compound  symmetry  system  theory  result
PtCo3Mo3  #160  at 8 GPa  PBEsol+DMFT  electronic specific-heat coefficient γ 33.222 mJ/(mol K²)
Co2BaAsP  #107  double counting: fixed, bands: pbesol, kelvin: 600  PBEsol+DMFT at 600 K with a fixed double counting  smaller of the magnetic-ion shares of the valence and conduction band edge states in DMFT, taken as 0 when no gap exists or a wide band sets it 0.00 %; electronic heat capacity coefficient by DMFT 21.0 mJ/(mol K²)
KNaGdNbO5  P4/nmm  -  r2SCAN meta-GGA  vibrational entropy at 50 K 19.8 J/(mol K); vibrational entropy at 100 K 63.9 J/(mol K); vibrational entropy at 200 K 147.6 J/(mol K); vibrational entropy at 298 K 214.2 J/(mol K); vibrational entropy at 600 K 352.8 J/(mol K); vibrational entropy at 1000 K 463.5 J/(mol K)
MnCu2K3Cl9  #164  -  r²SCAN+U  convex hull distance ΔE_hull 27 meV atom⁻¹; DOS at EF 0.16 per eV per atom; unenhanced Sommerfeld coefficient γ 5.7 mJ/(mol K²); density 2.96 g/cm^3
CuCa2Ge3  #69  -  r2SCAN meta-GGA  convex hull distance ΔE_hull 0.0 meV atom⁻¹; cohesive energy 3.88 eV per atom; DOS at EF 0.15 per eV per atom; unenhanced Sommerfeld coefficient γ 2.10 mJ/(mol K²); density 4.67 g/cm^3
BaMg2Zn2  C2/m  -  r2SCAN meta-GGA  convex hull distance ΔE_hull 31 meV atom⁻¹; cohesive energy 1.82 eV per atom; DOS at EF 0.68 per eV per atom; unenhanced Sommerfeld coefficient γ 8.05 mJ/(mol K²); density 3.85 g/cm^3
BiCoZr2  #11  -  r2SCAN meta-GGA  convex hull distance ΔE_hull 74 meV atom⁻¹; cohesive energy 4.94 eV per atom; DOS at EF 0.56 per eV per atom; unenhanced Sommerfeld coefficient γ 5.28 mJ/(mol K²); density 8.92 g/cm^3; energy of formation including the spin-orbit interaction -0.317 eV per atom
In3WNb2Hf6  #65  -  PBEsol+DMFT  electronic specific-heat coefficient γ 19.45 mJ/(mol K²)
YBO3  #167  -  r2SCAN meta-GGA  vibrational entropy at 50 K 5.5 J/(mol K); vibrational entropy at 100 K 21.5 J/(mol K); vibrational entropy at 200 K 55.5 J/(mol K); vibrational entropy at 298 K 84.5 J/(mol K); vibrational entropy at 600 K 151.0 J/(mol K); vibrational entropy at 1000 K 208.5 J/(mol K)
Au4YLa3  #123  -  r2SCAN meta-GGA  convex hull distance ΔE_hull 63 meV atom⁻¹; cohesive energy 4.55 eV per atom; DOS at EF 0.74 per eV per atom; unenhanced Sommerfeld coefficient γ 14.00 mJ/(mol K²); density 10.4 g/cm^3; energy of formation including the spin-orbit interaction -0.872 eV per atom
ordered Sr0.5Ca0.5F2  #166  -  r2SCAN meta-GGA  vibrational entropy at 50 K 3.9 J/(mol K); vibrational entropy at 100 K 18.0 J/(mol K); vibrational entropy at 200 K 50.4 J/(mol K); vibrational entropy at 298 K 75.6 J/(mol K); vibrational entropy at 600 K 124.8 J/(mol K); vibrational entropy at 1000 K 162.3 J/(mol K)
CuRh2W  -  (100)-oriented slab, about 8 Å thick ({110} on the underlying tetragonal axes), with Co for the outermost Cu  PBEsol+DMFT  electronic specific-heat coefficient γ 18.572 mJ/(mol K²)
BeGeN2  #122  -  r2SCAN meta-GGA  min. optical phonon freq. at Γ (imag. as negative) 267.3 cm-1; mean coefficient of linear thermal expansion at room temperature 3.686 ppm/°C; Grüneisen γ(300 K) 0.868; heat capacity Cp at room temperature 58.76 J/(mol K); entropy at 298.15 K 41.20 J/(mol K)
Ga6NiLa  #123  -  r2SCAN meta-GGA  convex hull distance ΔE_hull 0.0 meV atom⁻¹; cohesive energy 3.72 eV per atom; DOS at EF 0.25 per eV per atom; unenhanced Sommerfeld coefficient γ 4.80 mJ/(mol K²); density 7.12 g/cm^3
(1 1 0) InCoIrHf surface  #216  9.0 Å film  PBEsol+DMFT  electronic specific-heat coefficient γ 8.040 mJ/(mol K²)
Al6AuBa  #123  -  r2SCAN meta-GGA  convex hull distance ΔE_hull 8 meV atom⁻¹; cohesive energy 3.72 eV per atom; DOS at EF 0.25 per eV per atom; unenhanced Sommerfeld coefficient γ 4.64 mJ/(mol K²); density 4.87 g/cm^3; energy of formation including the spin-orbit interaction -0.362 eV per atom
TiFeCoSi  P4222  -  PBEsol+DMFT  electronic specific-heat coefficient γ 15.356 mJ/(mol K²)
Ga4Pd6Y  #187  -  r2SCAN meta-GGA  convex hull distance ΔE_hull 0.0 meV atom⁻¹; cohesive energy 4.43 eV per atom; DOS at EF 0.50 per eV per atom; unenhanced Sommerfeld coefficient γ 13.0 mJ/(mol K²); density 9.38 g/cm^3
Al3Pd4La2  #64  -  r2SCAN meta-GGA  convex hull distance ΔE_hull 30 meV atom⁻¹; cohesive energy 4.76 eV per atom; DOS at EF 0.63 per eV per atom; unenhanced Sommerfeld coefficient γ 13.41 mJ/(mol K²); density 7.50 g/cm^3
Ta2Gd3N6  #139  -  r2SCAN meta-GGA  convex hull distance ΔE_hull 48 meV atom⁻¹; cohesive energy 6.73 eV per atom; DOS at EF 0.12 per eV per atom; unenhanced Sommerfeld coefficient γ 3.1 mJ/(mol K²); density 9.90 g/cm^3; energy of formation including the spin-orbit interaction -1.571 eV per atom
ZnCuSr6  #38  -  r2SCAN meta-GGA  convex hull distance ΔE_hull 58 meV atom⁻¹; cohesive energy 2.03 eV per atom; DOS at EF 0.91 per eV per atom; unenhanced Sommerfeld coefficient γ 17.20 mJ/(mol K²); density 2.96 g/cm^3
Cr8GaZn3S16  #160  -  r2SCAN meta-GGA  convex hull distance ΔE_hull 8 meV atom⁻¹; cohesive energy 3.98 eV per atom; DOS at EF 0.24 per eV per atom; unenhanced Sommerfeld coefficient γ 15.7 mJ/(mol K²); density 3.96 g/cm^3
MoPt2-type Pt2V  -  -  PBEsol+DMFT  electronic specific-heat coefficient γ 6.186 mJ/(mol K²)
ordered RuGe0.5Si0.5  #225  -  r2SCAN meta-GGA  convex hull distance ΔE_hull 59 meV atom⁻¹; cohesive energy 5.69 eV per atom; DOS at EF 0.15 per eV per atom; unenhanced Sommerfeld coefficient γ 0.72 mJ/(mol K²); density 9.67 g/cm^3